Calculated properties

- CuRb2S4Ta [Fddd, #70]: r²SCAN+rVV10 volume of the conventional unit cell 1748 Å³, number of formula units Z 8
- Ag5Al2Fe3S10 [C222, #21]: r2SCAN volume of the conventional unit cell 840.8 Å³, number of atoms in the cell 40
- C6H8P2O4S [P2_1/m, #11]: rVV10 volume of the conventional unit cell 535.2 Å³, number of atoms in the cell 42
- BaF6Ni [R-3m, #166]: SevenNet-0+D3(BJ) (machine-learned potential) volume of the conventional unit cell (hexagonal axes) 332.3 Å³, number of atoms in the cell 24